| Formula | Symmetry | Case | Theory | Remark | Result | measured |
|---|---|---|---|---|---|---|
| Ag1 Cl6 Li2 Pb1 | C2/c | - | r²SCAN+rVV10 | - | mean Bader charge (Li) 0.90 e; mean Bader charge (Ag) 0.84 e; mean Bader charge (Pb) 1.37 e; mean Bader charge (Cl) -0.67 e | - |
| Sr8P5Se | I-4 | - | r²SCAN+rVV10 | - | absorption of a small sphere in water (400 to 700 nm) 3.5 μm²/μm³; absorption of a small sphere in water (700 to 1350 nm) 3.6 μm²/μm³ | - |
| amorphous Ta0.61Mg0.39O1.92 | - | - | r²SCAN+rVV10 | a learned potential made the glass | density 6.868 g/cm³; Young's modulus 106.638 GPa; mean coordination of the cations 5.585; mean bond length 2.007 Å; formation energy -3.040 eV/atom | - |
| Y3FeGe3 | C2/m | (20-1) surface | DFT (r2SCAN) | on (20−1), with the saddle 0.20 eV below the gas | barrier to splitting gaseous NH3 in r2SCAN 0.00 eV | - |
| NbW2Se6 | Cm | - | BEEF-vdW | doubtful: it includes the strain energy of another functional's geometry | energy of formation -0.59 eV/atom | - |
| c-BN (110)/SnTe (110) | - | - | r²SCAN+rVV10 | - | work of separation 0.37 J/m²; shortest distance across 2.95 Å; interface dipole 0.24 eV | - |
| As2 Pd7 Zn1 | I4/mmm | - | DFT (r2SCAN) | - | energy of formation -0.40 eV/atom | - |
| YCoSb | Pnma | - | DFT (r2SCAN) | - | states at Fermi level with spin-orbit coupling 0.11 per eV per atom | - |
| ordered RuI1.5Cl1.5 | Pm | - | r²SCAN+rVV10 | - | energy of formation -0.47 eV/atom | - |
| Sr8MgPt2 | C2/m | - | DFT (r2SCAN) | elastically unstable | density 4.31 g/cm³ | - |
| Hf2 S3 | C2/m | - | DFT (LDA) | - | net moment 0.00 μB/atom | - |
| rhombohedral lithium niobate | R3c | +4.5% shear strain between [0001] and [11-20] | HSE06+BSE | - | binding energy of the lowest direct exciton 0.581 eV; refractive index at 589 nm with excitons 2.349 | unstrained LiNbO3 (R3c): refractive index = 2.272 (single crystal, at 700 nm) |
| Ag1 Ge2 O7 Zr1 | C2 | - | DFT (r2SCAN) | - | electron density of states mass 6.9 m_e; effective density of conduction states at 300 K 4.5e+20 per cm³; distance to the next conduction band of its spin 3.59 eV; hole mass 4.7 m_e; hole density of states mass 4.5 m_e; effective density of valence states at 300 K 2.4e+20 per cm³ | - |
| Bi1 La3 O6 | R-3 | - | r²SCAN shifted to the HSE06 gap+SOC | - | refractive index at 589 nm (across c) 2.20; refractive index at 589 nm (along c) 2.16 | - |
| Ag2MgSnCl6 | R3 | - | hybrid DFT (HSE06) | - | lowest optical phonon at the zone centre (negative if imaginary) 21.31 cm⁻¹ | - |
| Cd1 Mg1 P4 Sn2 | I-4 | - | r²SCAN+rVV10 | - | rms displacement along one axis at 298 K (Mg) 0.113 Å; rms displacement along one axis at 298 K (Cd) 0.119 Å; rms displacement along one axis at 298 K (Sn) 0.096 Å; rms displacement along one axis at 298 K (P) 0.099 Å | - |
| Bi1 Cs1 H1 In1 | P3m1 | +1% biaxial strain in the (0001) plane | sX-LDA | doubtful: the gap is so narrow that the bands may be crossed or inverted | computed band gap 0.08 eV | - |
| Cu1 In3 Mg12 | P4/mmm | - | DFT (r2SCAN) | - | plasma frequency 6.46 eV; rms Fermi velocity 9.68 ×10⁵ m/s; resistivity times mean free path 11.9 ×10⁻¹⁶ Ω m²; lowest plasma frequency 5.71 eV; highest plasma frequency 6.81 eV; resistivity times mean free path along best axis 10.8 ×10⁻¹⁶ Ω m² | - |
| CaLa2PdO6 | P21/c | at 300 K | DFT (r2SCAN) | - | cubic forces at classical thermal displacements percent of harmonic 15; four phonon percent of heat carrying phonons scattering 9; tunnelling percent of conductivity 11 | - |
| As1 Ca2 N1 Zn1 | P4/mmm | - | LAK | doubtful: it includes the strain energy of another functional's geometry | energy of formation -0.88 eV/atom | - |
| Ca4MgPd5 | P4/mmm | - | DFT (r2SCAN) | - | elastic constant (C11) 83.7 GPa; elastic constant (C12) 56.7 GPa; elastic constant (C13) 53.4 GPa; elastic constant (C33) 99.2 GPa; elastic constant (C44) 30.0 GPa; elastic constant (C66) 30.3 GPa | - |
| Sr2LaPaO6 | P21/c | - | r²SCAN shifted to the HSE06 gap+SOC | - | refractive index at long wavelengths 1.90; electronic permittivity 3.59; refractive index at 589 nm 1.92; birefringence at long wavelengths 0.023; birefringence at 589 nm 0.024; Abbe number 45 | - |
| Au1 Cu1 Ga2 Te4 | I-4 | - | r²SCAN+rVV10 | - | elastic constant (C11) 78.3 GPa; elastic constant (C12) 47.1 GPa; elastic constant (C13) 47.3 GPa; elastic constant (C33) 76.6 GPa; elastic constant (C44) 32.5 GPa; elastic constant (C66) 33.6 GPa | - |
| C9H15NO7S | P1 | - | r²SCAN+rVV10 | - | quadrupole coupling size (S) 11.0 MHz; highest NQR line (S) 5.76 MHz | - |
| Ti5In | P-62m | - | DFT (r2SCAN) | - | shear modulus 49.9 GPa; Young's modulus 130 GPa; Poisson ratio 0.30; density 5.47 g/cm³; hydrostatic bulk modulus 110 GPa; universal anisotropy index 0.24 | - |
| baddeleyite-type HfO2 (−111)/Rh (001) interface | - | - | r²SCAN+rVV10 with HSE06 band edges | - | electron barrier 2.51 eV | - |
| nickel aluminate (NiAl2O4) | Cm | - | r²SCAN+U | - | computed band gap 3.07 eV | NiAl2O4 (spinel, Fd-3m): optical gap = 3.34 eV (ceramic, 298 K, direct-transition plot, UV-Vis absorption) |
| barium gallate (BaGa2O4) | Cmc21 | - | DFT (r2SCAN) | - | r2SCAN gap without the coupling 3.85 eV | - |
| C2 Ga2 Nb1 V3 | P3m1 | - | DFT (r2SCAN) | - | colour CIELAB (L*) 76; colour CIELAB (a*) 0.00; colour CIELAB (b*) -2; colour CIELAB (C*) 2 | - |
| Au1 Se2 Y1 | C2/m | - | DFT-PBEsol | - | lowest optical phonon at the zone centre (negative if imaginary) 50.03 cm⁻¹; mean electronic relative permittivity 7.038; long-wavelength refractive index (mean over directions) 2.653 | - |
| Co1 Fe2 Pt8 | C2/m | - | DFT (r2SCAN) | - | electrons per atom (filled shells, Fe 3d) 6.4; band centre from the Fermi level (filled shells, Fe 3d) -3.85 eV; electrons per atom (filled shells, Co 3d) 7.6; band centre from the Fermi level (filled shells, Co 3d) -2.69 eV; electrons per atom (filled shells, Pt 5d) 9.0; band centre from the Fermi level (filled shells, Pt 5d) -3.58 eV | - |
| ZrSn2S3Se3 | P3m1 | - | r²SCAN+D3(BJ) | - | computed smallest direct gap 1.193 eV | - |